First-principles data

formula & symmetry & system & functional & remark & result \\
\hline
VN on BeTe(110) & - & - & r²SCAN with HSE06 band edges & this method failed a lab check: a barrier's change between two contacts on one III–V crystal; this method failed a lab check: a barrier's change between two nitrides or other such compounds on Si or Ge & electron barrier 1.95 eV; hole barrier 0.455 eV \\
Ta$_3$V$_3$Rh$_2$ & No. 25 & - & r2SCAN meta-GGA & - & resistivity times mean free path along worst axis 17.0 ×10⁻¹⁶ Ω m² \\
CrP$_3$O$_9$ (001) surface & No. 14 & terminated by O (out of 3 O) over CrO (out of CrO$_3$), O, O, P, P, a half layer of O, O, O (out of CrO$_2$), 2 O (out of 3 O) and P, from the bulk band edges & HSE06 hybrid DFT & - & surface electron affinity 2.93 eV \\
Cs$_3$Ac$_3$PuO$_8$ & No. 166 & - & r²SCAN+U & - & net moment 0.27 μB per atom \\